Simulation summary

Compound & Symmetry & Theory & Result \\
\hline
Ce$_{4}$PaO$_{10}$ & I4/mmm, No. 139 & r²SCAN & interband ε2 (3 eV) 4.3; interband ε2 (5 eV) 3.7 \\
FePd$_{6}$Cu$_{2}$ & C2/m, No. 12 & r²SCAN & mean Bader basin volume (Fe) 10.6 Å³; mean Bader basin volume (Pd) 15.5 Å³; mean Bader basin volume (Cu) 11.3 Å³ \\